Q: What does HSE06 give for tetragonal VW₂ [I4/mmm] (+1.5% [001]/[110] shear strain)?
A: The lowest optical phonon at the zone centre (negative if imaginary) is 162.2 cm⁻¹.